Task: estimate the r2SCAN with HSE06 band edges result for La_Ca in Ba2CaB2O6 (C2/m, No. 12) (in the growth that favours it most) (remark: further charges may be stable).
Answer: midgap formation energy -0.55 eV

Task: estimate the r2SCAN+rVV10 result for CuLaBaTeSe2 (Pnma, No. 62).
Answer: ΔHf -1.74 eV atom⁻¹

Task: estimate the r²SCAN result for Cu3Ca2Si (P63/mmc, No. 194).
Answer: average Bader volume per Ca atom 13.3 Å3, average Bader volume per Cu atom 18.0 Å3 and average Bader volume per Si atom 21.5 Å3

Q: What does GGA-PBEsol give for RuRh3Ga4 (P4/mmm)?
A: The ΔHf is -0.64 eV atom⁻¹.

Q: What does r²SCAN give for BaRhAs2 (Cmcm)?
A: The density of states at the Fermi energy is 0.45 per eV per atom.

Task: estimate the r2SCAN+SOC result for CeNaCsSe3 (P21/m, No. 11).
Answer: r2SCAN Eg w/ SOC 0.96 eV

Q: What does r²SCAN give for griceite (LiF)?
A: The rms vibrational amplitude of lithium along a single axis at T = 298 K is 0.107 Å and the rms vibrational amplitude of fluorine along a single axis at T = 298 K is 0.087 Å.

Task: estimate the r2SCAN shifted to the HSE06 gap result for WGdBaKO6 (F-43m, No. 216).
Answer: long-wavelength refractive index 2.07, optical dielectric constant 4.28, 589 nm refractive index 2.13, Vd 23, photon energy at which the direct absorption coefficient reaches 1 μm⁻¹ 4.12 eV and calculated absorption onset relative to the band gap 0.25 eV

Task: estimate the r²SCAN result for V2NbO7 (Pa-3, No. 205).
Answer: ΔHf -2.66 eV atom⁻¹

Q: What does GGA-PBEsol give for NaScTe2 (R3m, No. 160)?
A: The minimum optical phonon frequency ω_min at the Γ point (imaginary modes negative) is 69.10 1/cm.

Task: estimate the r2SCAN with HSE06 band edges result for La on Sr's site in Sr6Y2Ga4O15 (C2) (site 2b at 0 0.94 0.5, in the growth that favours it most) (remark: further charges may be stable).
Answer: formation energy in the +1 charge state with the Fermi level at the valence band maximum -3.50 eV

Task: estimate the r2SCAN+rVV10 result for P (P2/m, No. 10).
Answer: shear modulus μ 23.5 GPa, E 57.2 GPa, transverse contraction ratio 0.22, density ρ 2.55 g/cm3, incompressibility K 23.8 GPa and universal anisotropy index (5G_V/GR + KV/KR − 6) 6.6
Experimentally, P (black, Cmce) has a bulk modulus of 30.4 GPa (298 K, isothermal). Experimentally, P (white (cubic), I-43m) has a density of 1.82 g/cm³. Experimentally, P (white, I-43m) has a shear modulus of 1.77 GPa, a Young's modulus of 4.61 GPa and a Poisson's ratio of 0.335.

Task: estimate the r²SCAN result for RuCo4Sc5 (P4/mmm, No. 123).
Answer: average Bader volume per Sc atom 10.6 Å3, average Bader volume per Co atom 20.2 Å3 and average Bader volume per Ru atom 23.0 Å3

Q: What does HSE give for ZnTiSc (P4/nmm, No. 129)?
A: The volume is 18.4 Å³ per atom.

Task: estimate the r²SCAN result for In2AlAsSb2 (P3m1) (+2% biaxial strain in the (0001) plane).
Answer: length of lattice vector a 4.526 Å, lattice parameter c 21.55 Å, density ρ 4.996 g/cm3, average nearest-neighbour interatomic distance 2.685 Å, shortest In–neighbor distance in the first coordination shell 2.655 Å and longest In bond length in the first coordination shell 2.842 Å

Task: estimate the r2SCAN+rVV10 result for HfS2 (R-3m, No. 166) (at 600 K).
Answer: lattice thermal conductivity along the a axis 6.7 W/(m K), lattice thermal conductivity along the b axis 6.7 W/(m K) and c-axis lattice thermal conductivity 0.92 W/(m K)

Task: estimate the GGA-PBEsol result for TlLi2I3 (P-4m2, No. 115) (at 2 GPa).
Answer: volume 30.1 Å³ per atom

Task: estimate the r²SCAN result for SnCuRh2 (P4/mmm, No. 123).
Answer: ħω_p (intraband, unscreened) 3.71 eV, unscreened plasma energy (minimum over polarisation directions) 3.54 eV, lowest plasmon frequency 18.11 eV, percentage of solar radiation absorbed by an opaque slab 45 %, visible light transmittance of a 10 nm film 24 % and bandwidth of hyperbolic dispersion 0.00 eV

Q: What does r²SCAN give for TaHfN2 (Pbcm, No. 57)?
A: The number of electrons in occupied 5d states per Hf atom is 2.5, the centre of gravity of the occupied Hf 5d states with respect to the Fermi energy is -4.38 eV, the number of electrons in occupied 5d states per Ta atom is 3.3, the centre of gravity of the occupied Ta 5d states with respect to the Fermi energy is -4.17 eV, the number of electrons in occupied 2p states per N atom is 4.1 and the centre of gravity of the occupied N 2p states with respect to the Fermi energy is -5.77 eV.

Q: What does WC give for Mg3In2Sn3 (Immm)?
A: The density of electronic states g(E) within roughly 0.2 eV on either side of the Fermi level is 0.410 states/eV per atom.

Q: What does r²SCAN give for Y3Zn2Al3 (Cmcm)?
A: The number of electrons in occupied 4d states per Y atom is 2.2, the centre of gravity of the occupied Y 4d states with respect to the Fermi energy is -1.76 eV, the number of electrons in occupied 3d states per Zn atom is 9.9, the centre of gravity of the occupied Zn 3d states with respect to the Fermi energy is -7.39 eV, the number of electrons in occupied 3p states per Al atom is 2.7 and the centre of gravity of the occupied Al 3p states with respect to the Fermi energy is -2.14 eV.

Task: estimate the r²SCAN result for PtY3N (Cmcm, No. 63).
Answer: plasma frequency ωp 2.42 eV, vF,rms 2.91 ×10⁵ m/s, ρ·λ 27.5 ×10⁻¹⁶ Ω m², smallest intraband plasma frequency 1.48 eV, maximum plasma frequency 3.15 eV and ρ0λ along the best axis 17.8 ×10⁻¹⁶ Ω m²

Task: estimate the r²SCAN result for In2TiO5 (Cmcm) (at 300 K).
Answer: median mean free path Λ of thermal energy carriers 50 nm, median group velocity of heat-carrying phonons 3.2 km s⁻¹ and thermal-conductivity-weighted median phonon lifetime 11 ps

Task: estimate the GGA-PBEsol result for BaAl2ZrO6 (P21/c) (-1.2% biaxial strain in the (001) plane).
Answer: harmonic average of the effective mass of holes over crystal directions 1.393 mₑ, energy relative to the unstrained structure 2.339 meV/atom and mean in-plane stress σ∥ (positive = tensile) -2.152 GPa

Q: What does r2SCAN+U and HSE06 give for AlNiBi2O6 (R3, No. 146)?
A: The maximum squared thickness-shear coupling factor is 7.9 %, the max. e31,f (clamped film) is 0.85 C m⁻² and the largest energy harvesting figure of merit e31,f²/ε is 3.2 GPa.

Task: estimate the r²SCAN result for ScNdSi (I4/mmm, No. 139).
Answer: absorption cross section per unit volume of a small sphere in water from 400 to 700 nm 17 μm²/μm³ and absorption cross section per unit volume of a small sphere in water from 700 to 1350 nm 4.5 μm²/μm³

Task: estimate the r2SCAN+rVV10 result for In2ZnTe4 (I-4, No. 82).
Answer: bulk elastic modulus 32 GPa

Q: What does SevenNet-l3i5 (machine-learned potential) give for Mg3SnSi2O8 (C2/m)?
A: The ΔHf is -2.40 eV atom⁻¹.

Task: estimate the RPBE result for the (0001) surface of D019 Co3Pt (P63/mmc).
Answer: RPBE adsorption energy of O 0.17 eV, ΔE_ads(CO) at the RPBE level -1.26 eV and RPBE adsorption energy difference ΔE_O − ΔE_CO 1.44 eV

Q: What does r2SCAN+rVV10 give for CuSb2Xe4F20 (I-4)?
A: The magnetic moment per atom is 0.04 μB per atom.

Task: estimate the HSE result for Zr_Sc in ScYO3 (Ibca, No. 73) (site 8c at 0.46 0 0.25).
Answer: FWHM at 300 K of the luminescence from hole capture by a centre of charge 0 0.72 eV

Q: What does r2SCAN+rVV10 give for ReRb2Br5Cl (I4mm, No. 107)?
A: The me* is 1.70 mₑ.